DFT results

| Compound | Space group | Functional | Result |
|---|---|---|---|
| HoNbO4 | C2/c | r2SCAN | volume of the conventional unit cell (24 atoms) 290.6 Å³ |
| Hf3ZrO8 | P-4m2 | PBE | volume of the conventional unit cell 135.6 Å³; number of atoms in the cell 12; volume per atom 11.30 Å³ |